We ran r²SCAN on Ga2TlMg4Na (I4/mcm, tetragonal) and found that its magnetic moment per formula unit is 0.00 μB.